First-principles data

SrB2O3F2 [P31m] | G0W0 with the Bethe-Salpeter equation (from r2SCAN) | lowest zero-momentum exciton energy EX (G0W0/BSE) 10.07 eV | computed exciton binding energy included in the optical gap 0.88 eV
SnZrSrBaO6 [F-43m] | G0W0 with the Bethe-Salpeter equation (from r2SCAN) | lowest zero-momentum exciton energy EX (G0W0/BSE) 5.89 eV
α-TiNBr [Pmmn] | G0W0 with the Wannier-Mott model (from r2SCAN) | lowest zero-momentum exciton energy EX (G0W0/BSE) 1.46 eV
PbLiBr3 [R3c] | G0W0 with the Bethe-Salpeter equation (from r2SCAN) | lowest zero-momentum exciton energy EX (G0W0/BSE) 4.64 eV | computed exciton binding energy included in the optical gap 0.65 eV
ScAgSeS [R3m] | G0W0 with the Wannier-Mott model (from r2SCAN) | lowest zero-momentum exciton energy EX (G0W0/BSE) 3.01 eV
downeyite (SeO2) | G0W0 with the Bethe-Salpeter equation (from r2SCAN) | lowest zero-momentum exciton energy EX (G0W0/BSE) 5.06 eV | computed exciton binding energy included in the optical gap 1.18 eV
Li3TaS4 [I-42m] | G0W0 with the Bethe-Salpeter equation (from r2SCAN) | lowest zero-momentum exciton energy EX (G0W0/BSE) 3.60 eV | computed exciton binding energy included in the optical gap 1.26 eV
GaYS2 [R3m] | G0W0 with the Wannier-Mott model (from r2SCAN) | lowest zero-momentum exciton energy EX (G0W0/BSE) 3.08 eV
CrLiCsO4 [F-43m] | G0W0 with the Bethe-Salpeter equation (from r2SCAN) | lowest zero-momentum exciton energy EX (G0W0/BSE) 2.66 eV | first singlet exciton binding energy using G0W0 levels 3.35 eV
CaBa4S5 [R-3m] | G0W0 with the Bethe-Salpeter equation (from r2SCAN) | lowest zero-momentum exciton energy EX (G0W0/BSE) 3.72 eV | computed exciton binding energy included in the optical gap 0.34 eV